Calculated properties

[r2SCAN] Y4CoSi2 (space group C2): volume of the conventional unit cell (Z = 4) = 677.0 Å³, volume per atom = 24.18 Å³
[r2SCANh] KLiGeCl6 (space group F-43m): unit-cell volume = 884.6 Å³, number of formula units Z = 4
[r2SCAN] bcc rubidium: cell volume (2 atoms) = 189.2 Å³
[PBEsol] Cr2SbTe (space group P-6m2): unit cell volume (4 atoms) = 80.44 Å³, volume per atom = 20.11 Å³
[r2SCAN] Ta10VMo (space group I4/mmm): volume of the unit cell = 418.8 Å³, number of atoms in the cell = 24, volume per atom = 17.45 Å³
[r2SCAN] RuPt4NiAl4 (space group Amm2): volume of the unit cell (20 atoms) = 292.8 Å³
[PBE] LuHgAlC2 (space group P-4m2): cell volume (Z = 1) = 82.91 Å³
[LDA] Ni5SiP (space group P4/mmm): cell volume V (7 atoms) = 74.29 Å³
[r2SCAN+rVV10] RbInSn2Se6 (space group Cmcm): unit cell volume = 1312 Å³, number of atoms in the cell = 40, volume per atom = 32.81 Å³
[PBEsol] Ir6SnPb5 (space group R32): unit cell volume (hexagonal axes) = 736.9 Å³, number of formula units Z = 3
[PBE] Zr2V3Zn (space group R-3m): cell volume (hexagonal axes) = 300.8 Å³, number of formula units Z = 3
[PBEsol] Sc3TiSn2N2 (space group P3m1): unit cell volume = 126.7 Å³, number of formula units Z = 1, volume per atom = 15.84 Å³